Computed values

Q: What does r2SCAN meta-GGA give for nickel selenide (space group Fm-3m)?
A: The conventional cell volume is 121.6 Å³, the number of atoms in the cell is 8 and the volume per atom is 15.21 Å³.

Q: What does PET-OMAD-S (machine-learned potential) give for Sr2Zn4InGaGe2 (space group Amm2)?
A: The conventional cell volume is 410.4 Å³ and the number of formula units Z is 2.

Task: estimate the r2SCAN+U result for MgNiP2O7 (space group P1).
Answer: conventional cell volume (Z = 5) 587.9 Å³ and volume per atom 10.69 Å³

Q: What does r2SCAN meta-GGA give for the titanium molybdenum antimonide Ti4MoSb (space group Cmmm)?
A: The conventional cell volume is 205.2 Å³ and the number of atoms in the cell is 12.

Task: estimate the revPBE result for the strontium gold oxide SrAu2O4 (space group I4_1/a).
Answer: conventional cell volume 418.9 Å³ and number of atoms in the cell 28

Q: What does r2SCAN meta-GGA give for AuCdSn3 intermetallic (space group R-3m)?
A: The conventional cell volume (hexagonal axes) is 876.6 Å³ and the number of formula units Z is 6.

Task: estimate the SevenNet-l3i5 (machine-learned potential) result for Bi4Mg2Pd4TiZr (space group I-4).
Answer: conventional cell volume 549.4 Å³ and number of formula units Z 2

Task: estimate the DFT (PBEsol) result for the strontium manganese cobalt arsenide SrMnCoAs2 (space group I-4m2).
Answer: conventional cell volume 178.8 Å³ and number of atoms in the cell 10

Q: What does r2SCAN meta-GGA give for Hf7CuAl intermetallic (space group Cmmm)?
A: The conventional cell volume (36 atoms) is 727.6 Å³ and the volume per atom is 20.21 Å³.

Task: estimate the DFT-LDA result for AgMg2Ga intermetallic (space group R3m).
Answer: conventional cell volume (hexagonal axes, Z = 3) 219.1 Å³

Q: What does r2SCAN meta-GGA give for Ca3GeO (space group Imma)?
A: The conventional cell volume is 417.1 Å³, the number of atoms in the cell is 20 and the volume per atom is 20.85 Å³.

Task: estimate the r2SCAN meta-GGA result for CaBi intermetallic (space group P6_3/mmc).
Answer: conventional cell volume (Z = 2) 139.2 Å³ and volume per atom 34.80 Å³

Q: What does HSE06 hybrid DFT give for Fe7Pt9 intermetallic (space group I4/mmm) (remark: not the ground state)?
A: The conventional cell volume (Z = 2) is 468.8 Å³.

Task: estimate the r2SCAN meta-GGA result for zinc metavanadate (space group Amm2).
Answer: conventional cell volume 268.3 Å³ and number of formula units Z 2

Task: estimate the HSE06 hybrid DFT result for WCo intermetallic (space group Pmma).
Answer: conventional cell volume (4 atoms) 50.63 Å³

Q: What does r2SCAN+D3(BJ)-ATM give for Cu2Ga4P2S3Se (space group C2)?
A: The conventional cell volume is 466.8 Å³ and the number of formula units Z is 2.

Q: What does MACE-MPA-0 (machine-learned potential) give for L12 FeNi3 (space group Pm-3m)?
A: The conventional cell volume (Z = 1) is 44.64 Å³ and the volume per atom is 11.16 Å³.

Task: estimate the r2SCAN+rVV10 result for ScGeO2(BO3) (space group P21/c).
Answer: conventional cell volume (32 atoms) 308.2 Å³

Task: estimate the DFT (PBEsol) result for the cesium hafnium chloride CsHfCl3 (space group P6_3/mmc).
Answer: conventional cell volume (10 atoms) 273.1 Å³

Task: estimate the r2SCAN meta-GGA result for Ga2GeSe (space group I-42d).
Answer: conventional cell volume (Z = 4) 380.1 Å³

Task: estimate the r2SCAN meta-GGA result for HfInO56Sc15Si15 (space group C2).
Answer: conventional cell volume (176 atoms) 1646 Å³

Task: estimate the DFT (PBE) result for the lithium magnesium iodide Li2MgI4 (space group P-42m).
Answer: conventional cell volume 265.3 Å³, number of atoms in the cell 7 and volume per atom 37.90 Å³

Q: What does DFT-LDA give for indium bismuthide (space group P4/nmm)?
A: The conventional cell volume is 114.3 Å³, the number of atoms in the cell is 4 and the volume per atom is 28.58 Å³.

Q: What does GAM give for Sc4Li2AlGa3 intermetallic (space group Amm2) (remark: doubtful: it relaxed to a cell whose proportions differ from the given one's by over 8%)?
A: The conventional cell volume is 385.7 Å³ and the number of atoms in the cell is 20.